## Zr2Mn17 (Cm, no. 8)
r2SCAN results
energy above hull: 79 meV/atom
cohesive energy: 3.46 eV/atom
states at Fermi level: 0.66 per eV per atom
unenhanced Sommerfeld coefficient: 29.8 mJ/(mol K²)
density: 6.34 g/cm³

## Co2Ta9Se6 (P-62m, no. 189)
r2SCAN results
energy above hull: 16 meV/atom
cohesive energy: 6.24 eV/atom
states at Fermi level: 0.42 per eV per atom
unenhanced Sommerfeld coefficient: 16.8 mJ/(mol K²)
density: 11.4 g/cm³
formation energy with spin-orbit coupling: -0.586 eV/atom

## CaGaSb2 (Pmc21)
PET-MAD, harmonic, at constant volume, on a structure that the potential relaxed and DFT didn't results
harmonic heat capacity at 298 K by a learned potential: 96.0 J/(mol K)

## CaCo6Ge6 (Immm, no. 71)
r2SCAN results
energy above hull: 67 meV/atom
cohesive energy: 4.28 eV/atom
states at Fermi level: 0.42 per eV per atom
unenhanced Sommerfeld coefficient: 13.0 mJ/(mol K²)
density: 7.86 g/cm³

## LaScPd2 (P4/mmm)
r2SCAN results
energy above hull: 72 meV/atom
cohesive energy: 4.84 eV/atom
states at Fermi level: 0.92 per eV per atom
unenhanced Sommerfeld coefficient: 8.68 mJ/(mol K²)
density: 7.86 g/cm³

## Ca2Mg5Au3 (Cmc2_1, no. 36)
r2SCAN results
energy above hull: 34 meV/atom
cohesive energy: 2.85 eV/atom
states at Fermi level: 0.45 per eV per atom
unenhanced Sommerfeld coefficient: 10.7 mJ/(mol K²)
density: 5.85 g/cm³
formation energy with spin-orbit coupling: -0.567 eV/atom

## TmCuGe (P63/mmc)
r2SCAN results
energy above hull: 12 meV/atom
states at Fermi level: 0.26 per eV per atom
unenhanced Sommerfeld coefficient: 1.80 mJ/(mol K²)
density: 9.25 g/cm³

## YCrTiO5 (Pbam)
r2SCAN+U results
isochoric heat capacity (50 K): 14.4 J/(mol K)
isochoric heat capacity (100 K): 50.4 J/(mol K)
isochoric heat capacity (200 K): 112.8 J/(mol K)
isochoric heat capacity (298 K): 147.2 J/(mol K)
isochoric heat capacity (600 K): 183.2 J/(mol K)
isochoric heat capacity (1000 K): 193.6 J/(mol K)

## Sr3RuSb2O6 (P-3m1)
PBEsol+DMFT results
electronic heat capacity coefficient γ: 8.84 mJ/(mol K²)

## GaAlSb2 (P-4m2)
r2SCAN results
lowest optical phonon at the zone centre (negative if imaginary): 64.35 cm⁻¹
mean linear thermal expansion coefficient at 300 K: 5.653 10⁻⁶/K
thermal expansion coefficient across the c axis at 300 K: 5.619 10⁻⁶/K
thermal expansion coefficient along the c axis at 300 K: 5.720 10⁻⁶/K
mean Grüneisen parameter at 300 K: 0.703
heat capacity at constant pressure at 300 K: 93.24 J/(mol K)

## CaPd2P (Cmcm, no. 63)
r2SCAN results
energy above hull: 106 meV/atom
cohesive energy: 4.27 eV/atom
states at Fermi level: 0.38 per eV per atom
unenhanced Sommerfeld coefficient: 3.56 mJ/(mol K²)
density: 6.69 g/cm³

## Ti5Nb2Co2Zn (P4/mbm, no. 127)
r2SCAN results
energy above hull: 110 meV/atom
cohesive energy: 4.83 eV/atom
states at Fermi level: 0.73 per eV per atom
unenhanced Sommerfeld coefficient: 17.1 mJ/(mol K²)
density: 6.41 g/cm³

## epsilon-NiIn (P6/mmm, no. 191)
r2SCAN results
vibrational entropy (50 K): 7.4 J/(mol K)
vibrational entropy (100 K): 24.4 J/(mol K)
vibrational entropy (200 K): 52.0 J/(mol K)
vibrational entropy (298 K): 70.4 J/(mol K)
vibrational entropy (600 K): 104.4 J/(mol K)
vibrational entropy (1000 K): 129.6 J/(mol K)

## (SiO2)0.48(PbO)0.52 glass
r2SCAN+rVV10 results
remark: a learned potential made the glass
vibrational entropy at 300 K: 2.85 k_B per atom
zero-point energy: 75.7 meV/atom

## Rh5Pt6In (Cmmm, no. 65)
r2SCAN results
energy above hull: 44 meV/atom
cohesive energy: 5.42 eV/atom
states at Fermi level: 1.21 per eV per atom
unenhanced Sommerfeld coefficient: 34.3 mJ/(mol K²)
density: 16.56 g/cm³
formation energy with spin-orbit coupling: -0.116 eV/atom

## Ti4NbNi4P4 (I4/m, no. 87)
r2SCAN results
energy above hull: 0.0 meV/atom
cohesive energy: 5.48 eV/atom
states at Fermi level: 0.74 per eV per atom
unenhanced Sommerfeld coefficient: 22.8 mJ/(mol K²)
density: 6.38 g/cm³

## InSnSe2 (R-3m)
r2SCAN+rVV10 results
energy above hull: 93 meV/atom
cohesive energy: 3.35 eV/atom
states at Fermi level: 0.46 per eV per atom
unenhanced Sommerfeld coefficient: 4.32 mJ/(mol K²)
density: 6.32 g/cm³
formation energy with spin-orbit coupling: -0.466 eV/atom

## Ba2Rh5Si4 (Fmmm, no. 69)
r2SCAN results
energy above hull: 60 meV/atom
cohesive energy: 5.39 eV/atom
states at Fermi level: 0.55 per eV per atom
unenhanced Sommerfeld coefficient: 14.3 mJ/(mol K²)
density: 7.22 g/cm³

## TiNb2Te2Se4 (Cm, no. 8)
r2SCAN+rVV10 results
energy above hull: 100 meV/atom
cohesive energy: 4.69 eV/atom
states at Fermi level: 0.38 per eV per atom
unenhanced Sommerfeld coefficient: 8.10 mJ/(mol K²)
density: 6.15 g/cm³
formation energy with spin-orbit coupling: -0.882 eV/atom

## SrTiPt2 (Cmmm, no. 65)
PBEsol+DMFT results
electronic heat capacity coefficient γ: 8.176 mJ/(mol K²)

## terbium diantimonide (TbSb2) (Cmce, no. 64)
r2SCAN+rVV10, harmonic results
top of the phonon spectrum by r2SCAN: 182 cm⁻¹
vibrational entropy at 298 K by r2SCAN: 130.5 J/(mol K)
most imaginary phonon (negative, or 0 if there is none) by r2SCAN: 0 cm⁻¹
root-mean-square displacement of Sb along one axis at 0 K by r2SCAN: 0.0379 Å
mean frequency of Sb's vibrations by r2SCAN: 110 cm⁻¹
mean force constant of Sb by r2SCAN: 95 N/m

## Sr2BeReN4 (P2_1/m, no. 11)
r2SCAN results
energy above hull: 4 meV/atom
cohesive energy: 5.21 eV/atom
states at Fermi level: 0.25 per eV per atom
unenhanced Sommerfeld coefficient: 4.80 mJ/(mol K²)
density: 6.05 g/cm³
formation energy with spin-orbit coupling: -0.945 eV/atom

## LiMgVO4 (Cmcm)
r2SCAN results
isochoric heat capacity (50 K): 9.8 J/(mol K)
isochoric heat capacity (100 K): 42.7 J/(mol K)
isochoric heat capacity (200 K): 96.6 J/(mol K)
isochoric heat capacity (298 K): 125.3 J/(mol K)
isochoric heat capacity (600 K): 158.2 J/(mol K)
isochoric heat capacity (1000 K): 168.0 J/(mol K)

## CoIr2Zn (P4mm, no. 99)
PBEsol+DMFT results
electronic heat capacity coefficient γ: 16.720 mJ/(mol K²)

## ZrTi2Al4 (I4/mmm, no. 139)
r2SCAN results
energy above hull: 31 meV/atom
cohesive energy: 4.69 eV/atom
states at Fermi level: 0.54 per eV per atom
unenhanced Sommerfeld coefficient: 8.82 mJ/(mol K²)
density: 4.07 g/cm³

## CrW5Pt2 (P-4m2, no. 115)
PBEsol+DMFT results
electronic heat capacity coefficient γ: 26.040 mJ/(mol K²)

## Ca6Rh2Pd (Immm, no. 71)
r2SCAN results
energy above hull: 50 meV/atom
cohesive energy: 3.42 eV/atom
states at Fermi level: 0.49 per eV per atom
unenhanced Sommerfeld coefficient: 10.35 mJ/(mol K²)
density: 3.81 g/cm³

## ErPt2Sn (P6_3/mmc, no. 194)
r2SCAN results
remark: 4f levels left out
energy above hull: 0.0 meV/atom
states at Fermi level: 0.42 per eV per atom
unenhanced Sommerfeld coefficient: 4.00 mJ/(mol K²)
density: 14.18 g/cm³
formation energy with spin-orbit coupling: -1.079 eV/atom

## K2P2O5F2 (C2/c, no. 15)
r2SCAN results
isochoric heat capacity (50 K): 60 J/(mol K)
isochoric heat capacity (100 K): 110 J/(mol K)
isochoric heat capacity (200 K): 162 J/(mol K)
isochoric heat capacity (298 K): 194 J/(mol K)
isochoric heat capacity (600 K): 241 J/(mol K)
isochoric heat capacity (1000 K): 261 J/(mol K)

## Zr6O2N (Pnnm)
r2SCAN results
energy above hull: 20 meV/atom
cohesive energy: 6.72 eV/atom
states at Fermi level: 0.50 per eV per atom
unenhanced Sommerfeld coefficient: 10.62 mJ/(mol K²)
density: 6.84 g/cm³

## Ca8GaSn2 (C2/m, no. 12)
r2SCAN results
energy above hull: 52 meV/atom
cohesive energy: 2.85 eV/atom
states at Fermi level: 0.44 per eV per atom
unenhanced Sommerfeld coefficient: 11.4 mJ/(mol K²)
density: 2.93 g/cm³
formation energy with spin-orbit coupling: -0.483 eV/atom

## Ba2AgTaO6 (Fm-3m, no. 225)
r2SCAN results
isochoric heat capacity (50 K): 51 J/(mol K)
isochoric heat capacity (100 K): 115 J/(mol K)
isochoric heat capacity (200 K): 181 J/(mol K)
isochoric heat capacity (298 K): 210 J/(mol K)
isochoric heat capacity (600 K): 238 J/(mol K)
isochoric heat capacity (1000 K): 245 J/(mol K)